We ran r2SCAN+rVV10 shifted to the HSE06 gap on Sr3Y2UP6 (space group C2/m) and found that its calculated onset energy in excess of the band gap E_g is 0.06 eV, its lowest photon energy with direct absorption coefficient α_dir ≥ 10 μm⁻¹ is 1.80 eV, its direct-transition absorption coefficient α(589 nm) is 31 per μm and its maximum theoretical PV efficiency for a 0.5-micrometer-thick absorber (direct absorption only) is 30.5 %.
When orthorhombic BiNiTi (space group Pmma) is calculated with r2SCAN+rVV10, the Fermi-level density of states g(E_F) in the presence of SOC is 0.52 per eV per atom.
When tetragonal CsBC4N4 (space group I41/a) is calculated with r2SCAN shifted to the HSE06 gap, the n(0) is 1.54, the ε_∞ is 2.37, the refractive index n (λ = 589 nm) is 1.55, the birefringence Δn at long wavelengths is 0.014, the Δn at 589 nm is 0.015 and the V-number is 50.
When monoclinic Hg3Te2IBr (space group C2/m) is calculated with r2SCAN+rVV10, the band-gap shift per unit pressure is -179 meV/GPa, the calculated dE_g/d ln V is 3.97 eV, the calculated direct-gap volume deformation potential a_V is 4.51 eV and the inverse volume compressibility is 22.2 GPa.
We ran r2SCAN+rVV10 on BaAu2O4(112) grown on CdTe(110) and found that its shortest interatomic distance across the interface is 2.16 Å and its interfacial dipole is -0.248 eV.
We ran PET-OMAD-S (machine-learned potential) on Be3HgS4 (space group P-43m) and found that its cell volume per atom is 16.6 Å³ per atom.
We ran r2SCAN+D3(BJ)-ATM on substitutional Al on the Mg site (AlMg) (next to 3 S and 1 Te) in trigonal Zn3MgS2Te2 (space group P3m1) (substitution level 1/6) (remark: doubtful) and found that its calculated largest energy gap near the Fermi level is 0.573 eV.
When trigonal GaFe8Ta3 (space group P3m1) is calculated with PBEsol+DMFT at 600 K with a fixed double counting, the DMFT magnetic-ion character of the band-edge states (lesser of the two edge values, 0 if there is no gap or a broad band defines it) is 0.00 % and the DMFT lasting moment m averaged over the Fe sites is 0.76 μB.
When orthorhombic ZnK2Si (space group Cmcm) is calculated with r2SCAN meta-GGA, the electron effective mass for density of states calculations is 1.2 mₑ, the 300 K effective density of conduction-band states N_C is 3.2e+19 cm⁻³, the energy separation between the two lowest conduction bands is 0.62 eV, the hole effective mass is 1.1 mₑ, the density of states effective mass of holes is 1.2 mₑ and the effective density of states at the valence band edge at 300 K is 3.3e+19 cm⁻³.
When hexagonal quicklime (space group P63/mmc) (300 K) is calculated with r2SCAN meta-GGA, the upper cut-off frequency enclosing 50% of the integrated spectral thermal conductivity κ(ω) for 100 nm grains is 180 cm⁻¹ and the upper cut-off frequency enclosing 90% of the integrated spectral thermal conductivity κ(ω) for 100 nm grains is 277 cm⁻¹.
We ran r2SCAN+rVV10 with HSE06 band edges on F on Te's site in LaBi3Te6 (space group P21/m) (site 2e at 0.97 0.25 0.11, in the growth that favours it most) and found that its ΔE_f(q = +1) with the Fermi energy at the VBM is 0.50 eV and its ΔE_f(q = -1) with the Fermi energy at the VBM is 2.12 eV.
We ran DFT (PBEsol) on orthorhombic W5NbTa2 (space group Fmm2) and found that its calculated electronic band gap is 0.00 eV.
We ran r2SCAN+rVV10 on VNi6Si (space group P4/mmm) and found that its enthalpy of formation is -0.32 eV atom⁻¹.
We ran r2SCAN meta-GGA on hexagonal AlBe4Pt (space group P-6m2) and found that its shear modulus μ is 84 GPa and its Young modulus is 213 GPa.
We ran r2SCAN meta-GGA on orthorhombic Zn4YSr2Si4 (space group Immm) and found that its Fermi-level density of states is 0.35 per eV per atom.
We ran HSE06 with r2SCAN's spin-orbit shift on the PdSe2/WS2 vdW heterojunction and found that its calculated E_g(WS2) is 2.04 eV and its calculated E_g(PdSe2) is 2.25 eV.
We ran r2SCAN meta-GGA on Cu5Zn2Si (space group I4/mmm) and found that its plasma frequency is 7.97 eV, its Fermi velocity v_F (rms) is 11.0 ×10⁵ m/s, its ρ_0λ product is 8.75 ×10⁻¹⁶ Ω m², its min. plasma freq. is 7.89 eV, its Drude plasma energy (maximum over directions) is 8.00 eV and its electrical resistivity times electron mean free path (ρ·λ) for transport along the best axis is 8.62 ×10⁻¹⁶ Ω m².
When orthorhombic Ir2FeNb3Ti6 (space group Cmmm) is calculated with PET-OMat-S (machine-learned potential), the enthalpy of formation is -0.38 eV atom⁻¹.
When monoclinic BiTlRb2 (space group P21/m) is calculated with r2SCAN+rVV10, the specific heat capacity at constant volume c_V (T = 298 K) is 0.169 J/g·K.
When rhombohedral Li5HF4 (space group R-3m) is calculated with r2SCAN meta-GGA, the effective mass of electrons in the (001) plane is 0.50 mₑ.
We ran r2SCAN meta-GGA on rhombohedral RuCo3Sc2 (space group R-3m) and found that its average net Bader charge per Sc atom is 1.50 e, its average net Bader charge per Co atom is -0.58 e and its average net Bader charge per Ru atom is -1.26 e.
When hexagonal MnVB (space group P-62m) is calculated with r2SCAN meta-GGA, the wavelength of the dip in reflectivity is 550 nm and the reflectance at the local minimum of the reflection spectrum is 59 %.
We ran r2SCAN meta-GGA on orthorhombic ZrHf2As (space group Cmcm) and found that its mean atoms-in-molecules (AIM) basin volume for Hf is 20.0 Å^3, its mean atoms-in-molecules (AIM) basin volume for Zr is 18.0 Å^3 and its mean atoms-in-molecules (AIM) basin volume for As is 23.4 Å^3.
When the (11-20) surface of HfZrCu6 (space group R-3) (11.1 Å film) is calculated with r2SCAN meta-GGA, the work function φ is 4.76 eV.
When BaSr5Ni2O8 (space group C2) is calculated with HSE06 hybrid DFT, the calculated electronic band gap is 3.44 eV.
We ran r2SCAN meta-GGA on cubic Pd4Ag3YO12 (space group Im-3) and found that its 400–700 nm absorption cross section per volume of a sphere in water in the small-particle limit is 17 μm²/μm³ and its 700–1350 nm absorption cross section per volume of a sphere in water in the small-particle limit is 9.7 μm²/μm³.
When monoclinic CoYBa2O5 (space group P21) is calculated with r2SCAN+U, the electron effective mass m* is 26.00 mₑ.
When triclinic Mn2MgSb4O12 (space group P1) is calculated with r2SCAN+U, the V_zz(Mg) is 1.71 ×10²¹ V/m², the EFG asymmetry (Mg) is 0.92, the magnitude of the Mg quadrupole coupling constant is 8.21 MHz and the highest Mg NQR frequency is 2.20 MHz.
We ran r2SCAN meta-GGA on monoclinic AgAsS2 (space group C2/c) and found that its V_zz(As) is -18.0 ×10²¹ V/m², its EFG asymmetry (As) is 0.31, its magnitude of the As quadrupole coupling constant is 136 MHz and its highest As NQR frequency is 68.8 MHz.
We ran r2SCAN meta-GGA on La2NiPtO6 (space group P21/c) (spins alternating (001) planes) and found that its cell volume per atom is 12.5 Å³ per atom.
When C6H12N6O10Zn (space group P-1) is calculated with r2SCAN+rVV10, the second-order elastic constant C44 is 18.9 GPa, the second-order elastic constant C55 is 21.1 GPa, the second-order elastic constant C66 is 12.0 GPa, the second-order elastic constant C14 is -1.3 GPa, the second-order elastic constant C15 is 9.1 GPa and the second-order elastic constant C16 is -1.3 GPa.
When SrTiSn3 (space group P63/mmc) is calculated with r2SCAN meta-GGA, the mean atoms-in-molecules (AIM) basin volume for Sr is 20.1 Å^3, the mean atoms-in-molecules (AIM) basin volume for Ti is 12.9 Å^3 and the mean atoms-in-molecules (AIM) basin volume for Sn is 33.2 Å^3.